{"formula": "Co9Ge4B2", "sg": "I-42m", "xc": "r2SCAN, at 300 K with vibrations", "volume at 300 K with vibrations by r2SCAN [Å³ per atom]": 10.83}
{"formula": "TiNb2C2 (titanium niobium carbide)", "sg": "R-3m", "xc": "r2SCAN, at 300 K with vibrations", "volume at 300 K with vibrations by r2SCAN [Å³ per atom]": 12.63}